First-principles data

When zinc silicon diphosphide [P3m1, No. 156] is calculated with PET-OMat-S (machine-learned potential), the unit-cell volume is 78.30 Å³, the number of formula units Z is 1 and the volume per atom is 19.57 Å³. When Na<sub>4</sub>HClBr<sub>2</sub> [P2/m, No. 10] is calculated with r²SCAN, the unit-cell volume (Z = 1) is 180.6 Å³. We ran r2SCAN+rVV10 on RbNaCdSe2 [Pnma] and found that its unit-cell volume is 582.0 Å³ and its number of formula units Z is 4. When C16 Zr<sub>2</sub>Rh is calculated with PET-MAD-S 1.6 (machine-learned potential), the unit-cell volume (12 atoms) is 239.0 Å³. When Cd<sub>3</sub>PI<sub>3</sub> [Pm, No. 6] is calculated with r2SCAN+rVV10, the unit-cell volume is 247.7 Å³ and the number of formula units Z is 1. We ran r2SCAN+rVV10 on BiPd<sub>2</sub>AuO<sub>6</sub> [Cmmm, No. 65] and found that its unit-cell volume (Z = 2) is 254.8 Å³. We ran GGA-PBE on NaBeN [P6<sub>3</sub>/mmc, No. 194] and found that its unit-cell volume is 61.20 Å³ and its number of atoms in the cell is 6. When ZrSi2 [Cmcm] is calculated with WC, the unit-cell volume (12 atoms) is 196.8 Å³. When HfZrTa2O8 [Pm] is calculated with MACE-MPA-0 (machine-learned potential), the unit-cell volume (12 atoms) is 133.0 Å³. When TaVAl [Imma, No. 74] is calculated with DFT-LDA, the unit-cell volume is 176.8 Å³ and the number of formula units Z is 4. When Al6P3SbAs2 [Cm] is calculated with r2SCAN+D3(BJ)-ATM, the unit-cell volume is 537.7 Å³ and the number of atoms in the cell is 24. We ran SevenNet-l3i5 (machine-learned potential) on ordered In<sub>0.75</sub>Al<sub>0.25</sub>N [Pm, No. 6] and found that its unit-cell volume (8 atoms) is 116.8 Å³. When PdAgSn<sub>2</sub> [P-3m1, No. 164] is calculated with PET-OMat-S (machine-learned potential), the unit-cell volume (4 atoms) is 90.27 Å³. We ran GGA-PBEsol on L12 Pd<sub>3</sub>Sn [Pm-3m, No. 221] and found that its unit-cell volume is 62.85 Å³ and its number of atoms in the cell is 4. We ran PET-OMat-S (machine-learned potential) on Rb<sub>3</sub>NiH<sub>6</sub> [Fm-3m, No. 225] and found that its unit-cell volume is 660.1 Å³ and its number of formula units Z is 4. When K₂Bi₂US₆ [C2/m, No. 12] is calculated with r2SCAN+rVV10, the unit-cell volume is 634.7 Å³, the number of atoms in the cell is 22 and the volume per atom is 28.85 Å³. We ran MACE-MPA-0 (machine-learned potential) on Sc<sub>2</sub>PSb [P4/mmm, No. 123] and found that its unit-cell volume is 89.22 Å³ and its number of formula units Z is 1. When TaHfC<sub>2</sub> [R-3m, No. 166] is calculated with GGA-PBEsol, the unit-cell volume (hexagonal axes, Z = 3) is 138.2 Å³ and the volume per atom is 11.52 Å³. We ran r²SCAN on AlB2-type manganese diboride and found that its unit-cell volume is 23.61 Å³ and its number of atoms in the cell is 3. We ran GGA-PBEsol on Zr4P3N [Pm-3m] and found that its unit-cell volume is 132.4 Å³ and its number of formula units Z is 1. We ran GGA-PBEsol on SrSc<sub>2</sub>TiO<sub>6</sub> [R32, No. 155] and found that its unit-cell volume (hexagonal axes, 30 atoms) is 371.9 Å³. When TaW<sub>4</sub>MoN<sub>6</sub> [P-6m2, No. 187] is calculated with r²SCAN, the unit-cell volume (Z = 1) is 124.0 Å³. When ScHf<sub>3</sub>C<sub>2</sub>S<sub>2</sub> [P3m1, No. 156] is calculated with GGA-PBEsol, the unit-cell volume (8 atoms) is 116.4 Å³ and the volume per atom is 14.55 Å³. We ran r²SCAN on SrAcNpN<sub>4</sub> [I4mm, No. 107] and found that its unit-cell volume is 234.6 Å³ and its number of formula units Z is 2. When TaNbMoSi6 [P2] is calculated with GGA-PBE, the unit-cell volume is 128.9 Å³ and the number of atoms in the cell is 9. When TiMoC [R3m, No. 160] is calculated with GGA-PBEsol, the unit-cell volume (hexagonal axes, Z = 3) is 112.0 Å³. We ran PET-OMat-S (machine-learned potential) on InGaAsSb [P3m1, No. 156] and found that its unit-cell volume is 120.8 Å³ and its number of formula units Z is 1. We ran r2SCAN+rVV10 on SrMg<sub>8</sub>Zn<sub>3</sub>Te<sub>12</sub> [P1, No. 1] and found that its unit-cell volume is 796.1 Å³ and its number of formula units Z is 1. When Sc<sub>2</sub>TiN<sub>3</sub> [Immm, No. 71] is calculated with HSE12s, the unit-cell volume (12 atoms) is 125.2 Å³ and the volume per atom is 10.44 Å³. We ran r2SCAN+rVV10 on Pd2CuIn [P4/mmm] and found that its unit-cell volume (4 atoms) is 60.11 Å³ and its volume per atom is 15.03 Å³. We ran r²SCAN on Mg<sub>5</sub>Pt<sub>6</sub>Au [Immm, No. 71] and found that its unit-cell volume is 374.2 Å³, its number of formula units Z is 2 and its volume per atom is 15.59 Å³. When RbBaI<sub>3</sub> [Pnma, No. 62] is calculated with r²SCAN, the unit-cell volume (Z = 4) is 1044 Å³.